First-principles data

Within r2SCAN, Mg2HfO4 in C2/m, no. 12 is found to have a mean linear thermal expansion at 300 K of 7.1 ppm/K, a mean linear thermal expansion from 300 to 1000 K of 8.8 ppm/K, a fully quasi harmonic thermal expansion at 300 K of 7.3 ppm/K, a mean Gruneisen parameter at 300 K of 1.22, a thermal pressure at 300 K of 2.9 MPa/K and a zero point swelling of 0.80 % of volume.

Within r2SCAN, Fe3Al2Si4 in Cmcm is found to have a mean linear thermal expansion at 300 K of 8.4 ppm/K, a mean linear thermal expansion from 300 to 1000 K of 9.6 ppm/K, a fully quasi harmonic thermal expansion at 300 K of 8.7 ppm/K, an electrons part of thermal expansion of 0.1 ppm/K, a mean Gruneisen parameter at 300 K of 1.64 and a thermal pressure at 300 K of 4.7 MPa/K.

Within r2SCAN, Ce2RhIn8 in P4/mmm is found to have a mean linear thermal expansion at 300 K of 14.1 ppm/K, a mean linear thermal expansion from 300 to 1000 K of 14.3 ppm/K, a fully quasi harmonic thermal expansion at 300 K of 15.4 ppm/K, a mean Gruneisen parameter at 300 K of 1.65, a thermal pressure at 300 K of 2.8 MPa/K and a zero point swelling of 0.34 % of volume.